{"compound": "K₃NbO₄", "space_group": "Imm2", "system": "on the lattice of Tl3NbO4", "method": "r2SCAN", "lowest Γ-point phonon frequency excluding acoustic modes (imaginary reported as negative) [cm-1]": -107.3, "average electronic part of the relative permittivity": 2.492, "n_avg (long-wavelength limit, mean over directions)": 1.579}
{"compound": "barium disilicide", "space_group": "P6/mmm", "system": "-0.5% uniaxial strain along [11-20]", "method": "LDA", "lowest Γ-point phonon frequency excluding acoustic modes (imaginary reported as negative) [cm-1]": -83.17}